C49 zirconium disilicide, 3d5/2 core orbital of zirconium | DFT-HSE06 | E_B referred to the Fermi level 178.25 eV
Zr3Al3C5 (P63/mmc), Zr 3d core level, reference: zirconium, in space group 194 | DFT-r2SCAN | E_B referred to the Fermi level 179.28 eV | XPS binding energy shift 0.48 eV | ΔBE (initial-state contribution) -0.09 eV | core-hole screening contribution to the binding energy shift 0.56 eV
Ir2Al9 (#14), 4f core orbital of iridium, reference: iridium, in space group 225 | DFT-r2SCAN | E_B referred to the Fermi level 60.64 eV | XPS binding energy shift -0.16 eV | ΔBE (initial-state contribution) -0.70 eV | core-hole screening contribution to the binding energy shift 0.55 eV
BaPtSi (#198), 3d5/2 core orbital of barium | DFT-HSE06 | E_B referred to the Fermi level 775.64 eV
WC-type niobium nitride (#187), 3d core orbital of niobium, reference: niobium, in space group 229 | DFT-r2SCAN | E_B referred to the Fermi level 203.88 eV | XPS binding energy shift 1.58 eV | ΔBE (initial-state contribution) 1.24 eV | core-hole screening contribution to the binding energy shift 0.34 eV
Cu3SbS4 (#31), 2p core orbital of sulfur, reference: 2H-TaS2, in space group 194 | DFT-r2SCAN | E_B referred to the Fermi level 162.06 eV | XPS binding energy shift 1.25 eV | ΔBE (initial-state contribution) 1.38 eV | core-hole screening contribution to the binding energy shift -0.13 eV
AlTa7N8 (#225), 1s core orbital of nitrogen, reference: TiN, in space group 225 | DFT-r2SCAN | E_B referred to the Fermi level 398.00 eV | XPS binding energy shift 0.83 eV | ΔBE (initial-state contribution) 0.80 eV | core-hole screening contribution to the binding energy shift 0.03 eV
La10Si8O3 (#191), 1s core orbital of oxygen, reference: IrO2, in space group 136 | DFT-r2SCAN | E_B referred to the Fermi level 530.23 eV | XPS binding energy shift 0.23 eV | ΔBE (initial-state contribution) -0.22 eV | core-hole screening contribution to the binding energy shift 0.45 eV
AgMo6Te6 (#12), 3d core orbital of silver, reference: silver, in space group 225 | DFT-r2SCAN | E_B referred to the Fermi level 368.01 eV | XPS binding energy shift -0.29 eV | ΔBE (initial-state contribution) -0.68 eV | core-hole screening contribution to the binding energy shift 0.39 eV
tetragonal yttrium dicarbide, 3d core orbital of yttrium, reference: yttrium, in space group 194 | DFT-r2SCAN | E_B referred to the Fermi level 156.43 eV | XPS binding energy shift 0.63 eV | ΔBE (initial-state contribution) 0.12 eV | core-hole screening contribution to the binding energy shift 0.51 eV
orthorhombic Mo9Se11, 3d core orbital of selenium, reference: 2H-NbSe2, in space group 194 | DFT-r2SCAN | E_B referred to the Fermi level 53.31 eV | XPS binding energy shift 0.21 eV | ΔBE (initial-state contribution) 0.20 eV | core-hole screening contribution to the binding energy shift 0.01 eV
iron monoboride (#63), 1s core orbital of boron, reference: ZrB2, in space group 191 | DFT-r2SCAN | E_B referred to the Fermi level 188.09 eV | XPS binding energy shift 0.19 eV | ΔBE (initial-state contribution) 0.43 eV | core-hole screening contribution to the binding energy shift -0.24 eV
TiO (P-62m), O 1s core level | r2SCAN+U | E_B referred to the Fermi level 531.61 eV
hexagonal iron monostannide, 3d core orbital of tin, reference: white tin, in space group 141 | DFT-r2SCAN | E_B referred to the Fermi level 485.02 eV | XPS binding energy shift 0.12 eV | ΔBE (initial-state contribution) 0.06 eV | core-hole screening contribution to the binding energy shift 0.05 eV
Ni3Al4 (#230), 2p core orbital of nickel, reference: NiAl, in space group 221 | DFT-r2SCAN | E_B referred to the Fermi level 853.12 eV | XPS binding energy shift 0.32 eV | ΔBE (initial-state contribution) 0.30 eV | core-hole screening contribution to the binding energy shift 0.02 eV
ε-dititanium nitride (#136), 1s core orbital of nitrogen, reference: TiN, in space group 225 | DFT-r2SCAN | E_B referred to the Fermi level 397.08 eV | XPS binding energy shift -0.09 eV | ΔBE (initial-state contribution) -0.20 eV | core-hole screening contribution to the binding energy shift 0.11 eV